We ran LDA on ordered Ba0.5Sr0.5Te (P4/mmm) and found that its energy of mixing from BaTe and SrTe in the Fm-3m structure is 25.60 meV/atom.